Calculated properties

According to r²SCAN+rVV10, P42/mnm MnO2(100) on Fd-3m Ge(100) has a shortest distance across of 1.81 Å and an interface dipole of 2.43 eV.
According to r²SCAN+U+rVV10, Rb3Ag2NiCl9 (P-3m1) has an electrons per atom (filled shells, Rb 4p) of 6.0, a band centre from the Fermi level (filled shells, Rb 4p) of -9.38 eV, an electrons per atom (filled shells, Ag 4d) of 9.5, a band centre from the Fermi level (filled shells, Ag 4d) of -3.54 eV, an electrons per atom (filled shells, Ni 3d) of 8.3 and a band centre from the Fermi level (filled shells, Ni 3d) of -3.78 eV.
According to DFT-r2SCAN, InScMnS₄ (Imma) has a quadrupole coupling size (Sc) of 3.07 MHz, a highest NQR line (Sc) of 0.638 MHz, a field gradient Vzz (In) of -2.93 ×10²¹ V/m², a field gradient's asymmetry (In) of 0.81, a quadrupole coupling size (In) of 54.8 MHz and a highest NQR line (In) of 8.62 MHz.
According to DFT-r2SCAN, Cd₂HgSrF₈ (Pmmm) has a formation energy of -2.70 eV/atom.
According to DFT-r2SCAN, a (100)-oriented CuPd₆Fe₂ surface (Fmmm) has a work function of 4.75 eV.
At the DFT-r2SCAN level, Ti₂Zr₃HfN₆ (P3̄m1) shows a lattice constant a of 3.163 Å, a lattice constant c of 15.44 Å, a density of 7.847 g/cm³ and a mean distance to the nearest neighbour of 2.209 Å.
According to r²SCAN+rVV10, Au(111) on Si-terminated W₅Si₃(110) has a work of separation of 2.30 J/m², a work of adhesion (at most twice the metal's surface energy) of 2.30 J/m², a contact angle of 29 degrees and a spacing of 1.72 Å.
At the DFT-r2SCAN level, IrTiSrO₆ (P312) (for T = 300 K) shows a frequency below which heat is carried in 100 nm grains (50%) of 64 cm-1 and a frequency below which heat is carried in 100 nm grains (90%) of 156 cm-1.
According to DFT-r2SCAN, Y₄O₄S₃ (Amm2) has a shear modulus of 49.5 GPa, a Young's modulus of 128 GPa, a Poisson ratio of 0.29, a density of 4.61 g/cm³, a hydrostatic bulk modulus of 101 GPa and a universal anisotropy index of 1.0.
At the DFT-r2SCAN level, IrCeGeH (P6̄m2) shows a states at the Fermi level of 0.72 per eV per atom.
According to DFT-r2SCAN, InAg₂La (Fm3̄m) has a wavelength (dip in reflectance) of 450 nm and a reflectance (dip in reflectance) of 35 %.
According to r²SCAN+rVV10, BiTl₂KCl₆ (R3) has a field gradient Vzz (K) of 1.39 ×10²¹ V/m², a field gradient's asymmetry (K) of 0.00, a quadrupole coupling size (K) of 2.03 MHz, a highest NQR line (K) of 1.01 MHz, a field gradient Vzz (Bi) of 0.92 ×10²¹ V/m² and a field gradient's asymmetry (Bi) of 0.00.